Computed values

Compound	Space group	System	Functional	Result
Co$_{4}$AsP$_{3}$Se$_{4}$	Cm	-	PBEsol+DMFT	γ 1.96 mJ/(mol K²)
La$_{5}$P$_{4}$S	Immm	-	r2SCAN+rVV10	energy above the hull (EAH) 4 meV atom⁻¹; crystal binding energy relative to isolated atoms 5.83 eV atom⁻¹; density of states at the Fermi level 0.21 per eV per atom; bare electronic specific heat coefficient γ 5.1 mJ/(mol K²); mass density 5.20 g cm⁻³
Ba6S2I3Br	C2/m	-	r2SCAN+rVV10	energy above the hull (EAH) 25 meV atom⁻¹; crystal binding energy relative to isolated atoms 4.05 eV atom⁻¹; density of states at the Fermi level 0.48 per eV per atom; bare electronic specific heat coefficient γ 13.4 mJ/(mol K²); mass density 5.04 g cm⁻³; ΔE$_{f}$ with SOC -1.927 eV atom⁻¹
Fe$_{3}$Sn$_{4}$	C2/m	at 3 GPa	PBEsol+DMFT	γ 88.76 mJ/(mol K²)